formula & symmetry & case & theory & result \\
\hline
tetragonal BaYCu$_{2}$O$_{5}$ & P4/mmm & double counting: following, bands: r2scan, kelvin: 600 & r2SCAN+DMFT at 600 K & minimum of the magnetic-ion character at the VBM and at the CBM (DMFT, 0 if gapless or if the gap is set by a wide band) 0.00 % \\
tetragonal MnCoAl$_{2}$ & I4/mmm & double counting: fixed, bands: r2scan, kelvin: 600 & r2SCAN+DMFT at 600 K with a fixed double counting & minimum of the magnetic-ion character at the VBM and at the CBM (DMFT, 0 if gapless or if the gap is set by a wide band) 0.00 % \\
orthorhombic FePd$_{2}$ & Pnma & double counting: fixed, bands: pbesol, kelvin: 600 & PBEsol+DMFT at 600 K with a fixed double counting & minimum of the magnetic-ion character at the VBM and at the CBM (DMFT, 0 if gapless or if the gap is set by a wide band) 0.00 %; average long-lived magnetic moment of the Fe atoms from DMFT 2.99 Bohr magnetons \\
Mn3Al2B3 & Cmcm & double counting: fixed, bands: pbesol, kelvin: 600 & PBEsol+DMFT at 600 K with a fixed double counting & minimum of the magnetic-ion character at the VBM and at the CBM (DMFT, 0 if gapless or if the gap is set by a wide band) 0.00 % \\
monoclinic Cu$_{3}$MgAl$_{2}$O$_{6}$ & C2/m & double counting: following, bands: pbesol, kelvin: 600 & PBEsol+DMFT at 600 K & minimum of the magnetic-ion character at the VBM and at the CBM (DMFT, 0 if gapless or if the gap is set by a wide band) 0.00 % \\
orthorhombic ZrTiCr$_{2}$SnGe & Pmc2$_{1}$ & u: 4.1, j: 0.6, double counting: fixed, bands: pbesol, kelvin: 600 & PBEsol+DMFT at 600 K with U = 4.1 eV, J = 0.6 eV and a fixed double counting & minimum of the magnetic-ion character at the VBM and at the CBM (DMFT, 0 if gapless or if the gap is set by a wide band) 0.00 % \\
trigonal Ni$_{2}$Pd$_{2}$Au & P$\bar{3}$ & - & PBEsol+DMFT at 600 K with a fixed double counting & minimum of the magnetic-ion character at the VBM and at the CBM (DMFT, 0 if gapless or if the gap is set by a wide band) 0.00 % \\
orthorhombic Ca$_{2}$PtSi$_{2}$ & Immm & double counting: fixed, bands: r2scan, kelvin: 600 & r2SCAN+DMFT at 600 K with a fixed double counting & minimum of the magnetic-ion character at the VBM and at the CBM (DMFT, 0 if gapless or if the gap is set by a wide band) 0.00 % \\
hexagonal NiMoN$_{2}$ & P6$_{3}$/mmc & double counting: following, bands: r2scan, kelvin: 600 & r2SCAN+DMFT at 600 K & minimum of the magnetic-ion character at the VBM and at the CBM (DMFT, 0 if gapless or if the gap is set by a wide band) 33 % \\
MnAl3C3 & R3m & double counting: fixed, bands: r2scan, kelvin: 600 & r2SCAN+DMFT at 600 K with a fixed double counting & minimum of the magnetic-ion character at the VBM and at the CBM (DMFT, 0 if gapless or if the gap is set by a wide band) 0.00 % \\